Simulation summary

- I on Si(111) at +1% strain: GGA-PBEsol (remark: counted from the hydrogen-terminated face) additional surface stress -1.56 N/m
- strained Ge(111) (−2%) functionalized with ⅔ monolayer of F and ⅓ monolayer of P: LDA (remark: counted from the hydrogen-terminated face) additional surface stress 1.42 N/m
- CN on the C face of 3C-SiC(111): LDA (remark: counted from the hydrogen-terminated face) additional surface stress -1.89 N/m